Computed values

Within r2SCAN+rVV10, Si0.7La0.3Ox glass (remark: a learned potential made the glass) is found to have a mass per unit volume of 3.737 g cm⁻³, a Young's modulus (Y) of 71.482 GPa, an average cation coordination of 4.903, a mean bond length ⟨d⟩ of 2.009 angstrom and a ΔE_form of -3.227 eV atom⁻¹.
Within LDA, a two-dimensional (2D) nanosheet of CaC12 (P6/mmm) (thickness of 3 layers) is found to have an electronic density of states near the Fermi level (within about 0.2 eV) of 0.191 states/eV per atom.